Simulation summary

Task: estimate the r2SCAN result for orthorhombic La(CO3)(OH) [#19].
Answer: H quadrupolar coupling constant C_Q (absolute value) 0.275 MHz, max. NQR freq. (H) 0.208 MHz, carbon electric field gradient (V_zz) 3.01 ×10²¹ V/m² and asymmetry parameter of the electric field gradient at C 0.08

Q: What does r²SCAN+rVV10 give for RuCs2Cl5F [#107]?
A: The Ru quadrupolar coupling constant C_Q (absolute value) is 203 MHz, the max. NQR freq. (Ru) is 61.0 MHz, the fluorine electric field gradient (V_zz) is 12.5 ×10²¹ V/m² and the asymmetry parameter of the electric field gradient at F is 0.00.